Computed values

According to r2SCAN meta-GGA, CaO₁₂Pt₂Sr₇ (R32) has a per-atom electron population of the occupied Pt(5d) states of 7.7, a mean energy of the filled platinum 5d states measured from the valence band edge of -3.71 eV, a per-atom electron population of the occupied O(2p) states of 5.2 and a mean energy of the filled oxygen 2p states measured from the valence band edge of -2.43 eV.
At the r2SCAN meta-GGA level, CuLa₃Zn₃ (Imm2) shows a per-atom electron population of the occupied La(5d) states of 2.6, a La 5d-band center vs. EF (occupied states) of -1.59 eV, a per-atom electron population of the occupied La(4f) states of 0.2, a La 4f-band center vs. EF (occupied states) of -1.12 eV, a per-atom electron population of the occupied Cu(3d) states of 9.7 and a Cu 3d-band center vs. EF (occupied states) of -3.17 eV.
According to r2SCAN+rVV10, SbSe₃Sn₂ (Immm) has a per-atom electron population of the occupied Sn(5s) states of 1.9, a Sn 5s-band center vs. EF (occupied states) of -6.74 eV, a per-atom electron population of the occupied Sn(5p) states of 1.8, a per-atom electron population of the occupied Sb(5s) states of 1.9, a Sb 5s-band center vs. EF (occupied states) of -9.24 eV and a per-atom electron population of the occupied Sb(5p) states of 2.7.
According to r2SCAN+U, FeO₆P₂Tl₂ (C2/m) has a per-atom electron population of the occupied P(3p) states of 1.5, a mean energy of the filled phosphorus 3p states measured from the valence band edge of -6.40 eV, a per-atom electron population of the occupied O(2p) states of 5.0 and a mean energy of the filled oxygen 2p states measured from the valence band edge of -4.07 eV.
At the r2SCAN+rVV10 level, Cl₆Fr₂Se (Fm3̄m) shows a per-atom electron population of the occupied Se(4p) states of 3.0, a per-atom electron population of the occupied Cl(3p) states of 5.4 and a mean energy of the filled chlorine 3p states measured from the valence band edge of -1.41 eV.
At the r2SCAN+rVV10 level, C₁₃H₁₃N₃O₂S (P1̄) shows a per-atom electron population of the occupied C(2p) states of 2.7, a mean energy of the filled carbon 2p states measured from the valence band edge of -5.08 eV, a per-atom electron population of the occupied H(1s) states of 0.7, a mean energy of the filled hydrogen 1s states measured from the valence band edge of -5.49 eV, a per-atom electron population of the occupied O(2p) states of 4.5 and a mean energy of the filled oxygen 2p states measured from the valence band edge of -4.15 eV.
At the r2SCAN+U level, RaLaCuO2(BO3) (P4bm) shows a per-atom electron population of the occupied B(2p) states of 1.0, a mean energy of the filled boron 2p states measured from the valence band edge of -4.36 eV, a per-atom electron population of the occupied O(2p) states of 5.0 and a mean energy of the filled oxygen 2p states measured from the valence band edge of -2.43 eV.
At the r2SCAN+rVV10 level, C₇H₁₆NPSi (P2₁/m) shows a per-atom electron population of the occupied N(2p) states of 3.6, a mean energy of the filled nitrogen 2p states measured from the valence band edge of -5.65 eV, a per-atom electron population of the occupied H(1s) states of 0.6, a mean energy of the filled hydrogen 1s states measured from the valence band edge of -5.09 eV, a per-atom electron population of the occupied Si(3p) states of 1.4 and a mean energy of the filled silicon 3p states measured from the valence band edge of -4.01 eV.
According to r2SCAN meta-GGA, Al₂Pd₅Pu (I4/mmm) has a per-atom electron population of the occupied Pu(6d) states of 2.4, a Pu 6d-band center vs. EF (occupied states) of -3.11 eV, a per-atom electron population of the occupied Pu(5f) states of 5.3, a Pu 5f-band center vs. EF (occupied states) of -1.15 eV, a per-atom electron population of the occupied Pd(4d) states of 9.3 and a Pd 4d-band center vs. EF (occupied states) of -3.51 eV.
At the r2SCAN+rVV10 level, AgBi₂Se₄Sn (P2/m) shows a per-atom electron population of the occupied Ag(4d) states of 9.9, an Ag 4d-band center vs. EF (occupied states) of -4.53 eV, a per-atom electron population of the occupied Bi(6s) states of 2.0, a Bi 6s-band center vs. EF (occupied states) of -11.51 eV, a per-atom electron population of the occupied Bi(6p) states of 2.5 and a per-atom electron population of the occupied Sn(5s) states of 1.8.
According to r2SCAN meta-GGA, Hf₂Ir₂La (I4/mmm) has a per-atom electron population of the occupied Ir(5d) states of 7.9 and an Ir 5d-band center vs. EF (occupied states) of -3.12 eV.
At the r2SCAN+U+rVV10 level, CsCoRhCl6 (C2) shows a per-atom electron population of the occupied Cs(5p) states of 6.0, a mean energy of the filled cesium 5p states measured from the valence band edge of -7.14 eV, a per-atom electron population of the occupied Co(3d) states of 7.2, a mean energy of the filled cobalt 3d states measured from the valence band edge of -3.30 eV, a per-atom electron population of the occupied Rh(4d) states of 7.6 and a mean energy of the filled rhodium 4d states measured from the valence band edge of -2.01 eV.
According to r2SCAN meta-GGA, Co₂MnMo (Fm3̄m) has a per-atom electron population of the occupied Mo(4d) states of 5.5, a Mo 4d-band center vs. EF (occupied states) of -3.06 eV, a per-atom electron population of the occupied Mn(3d) states of 5.6, a Mn 3d-band center vs. EF (occupied states) of -2.81 eV, a per-atom electron population of the occupied Co(3d) states of 7.7 and a Co 3d-band center vs. EF (occupied states) of -2.75 eV.
According to r2SCAN meta-GGA, CeGa₂Ni (Cmmm) has a per-atom electron population of the occupied Ce(5d) states of 2.2, a Ce 5d-band center vs. EF (occupied states) of -2.22 eV, a per-atom electron population of the occupied Ce(4f) states of 1.1, a Ce 4f-band center vs. EF (occupied states) of -0.34 eV, a per-atom electron population of the occupied Ni(3d) states of 8.8 and a Ni 3d-band center vs. EF (occupied states) of -2.03 eV.
At the r2SCAN meta-GGA level, F₆LiNaSn (P3̄1c) shows a per-atom electron population of the occupied Sn(5s) states of 0.5, a mean energy of the filled tin 5s states measured from the valence band edge of -4.79 eV, a per-atom electron population of the occupied Sn(5p) states of 0.7, a mean energy of the filled tin 5p states measured from the valence band edge of -2.56 eV, a per-atom electron population of the occupied F(2p) states of 5.7 and a mean energy of the filled fluorine 2p states measured from the valence band edge of -1.01 eV.
At the r2SCAN+rVV10 level, BiSbTe₃ (P2/m) shows a per-atom electron population of the occupied Bi(6s) states of 2.0, a mean energy of the filled bismuth 6s states measured from the valence band edge of -11.10 eV, a per-atom electron population of the occupied Bi(6p) states of 2.6, a per-atom electron population of the occupied Sb(5s) states of 1.9, a mean energy of the filled antimony 5s states measured from the valence band edge of -9.01 eV and a per-atom electron population of the occupied Sb(5p) states of 2.7.
At the r2SCAN meta-GGA level, Ba₂C (P4/mmm) shows a per-atom electron population of the occupied Ba(5p) states of 6.0, a Ba 5p-band center vs. EF (occupied states) of -14.58 eV, a per-atom electron population of the occupied C(2p) states of 3.4 and a C 2p-band center vs. EF (occupied states) of -4.26 eV.
At the r2SCAN meta-GGA level, MgRhSi (Pnma) shows a per-atom electron population of the occupied Rh(4d) states of 8.6, a Rh 4d-band center vs. EF (occupied states) of -3.25 eV, a per-atom electron population of the occupied Si(3p) states of 3.2 and a Si 3p-band center vs. EF (occupied states) of -3.83 eV.
According to r2SCAN meta-GGA, CaRh4As3 (P4/mmm) has a per-atom electron population of the occupied Rh(4d) states of 8.3, a Rh 4d-band center vs. EF (occupied states) of -3.11 eV, a per-atom electron population of the occupied As(4s) states of 1.6, an As 4s-band center vs. EF (occupied states) of -12.64 eV, a per-atom electron population of the occupied As(4p) states of 3.5 and an As 4p-band center vs. EF (occupied states) of -5.18 eV.
According to r2SCAN meta-GGA, AgNa₂PaS₄ (P2/m) has a per-atom electron population of the occupied Ag(4d) states of 9.8, a mean energy of the filled silver 4d states measured from the valence band edge of -3.11 eV, a per-atom electron population of the occupied Pa(6d) states of 2.7, a per-atom electron population of the occupied Pa(5f) states of 1.7, a mean energy of the filled protactinium 5f states measured from the valence band edge of -1.93 eV and a per-atom electron population of the occupied S(3p) states of 4.7.
According to r2SCAN meta-GGA, Cu₄Ge₄Hf₃ (Immm) has a per-atom electron population of the occupied Hf(5d) states of 3.2, a Hf 5d-band center vs. EF (occupied states) of -3.09 eV, a per-atom electron population of the occupied Cu(3d) states of 9.7, a Cu 3d-band center vs. EF (occupied states) of -4.23 eV, a per-atom electron population of the occupied Ge(4s) states of 1.3 and a Ge 4s-band center vs. EF (occupied states) of -10.10 eV.
According to r2SCAN meta-GGA, La₄Sn₈Zn (Pmm2) has a per-atom electron population of the occupied La(5d) states of 2.2, a La 5d-band center vs. EF (occupied states) of -1.96 eV, a per-atom electron population of the occupied La(4f) states of 0.1, a La 4f-band center vs. EF (occupied states) of -1.35 eV, a per-atom electron population of the occupied Zn(3d) states of 9.9 and a Zn 3d-band center vs. EF (occupied states) of -7.94 eV.
At the r2SCAN+rVV10 level, C₁₁H₉N₅S (P1̄) shows a per-atom electron population of the occupied S(3p) states of 4.4 and a mean energy of the filled sulfur 3p states measured from the valence band edge of -1.51 eV.
According to r2SCAN meta-GGA, AlCsF₆Rb (P3m1) has a per-atom electron population of the occupied F(2p) states of 5.7 and a F 2p-band center vs. EF (occupied states) of -1.45 eV.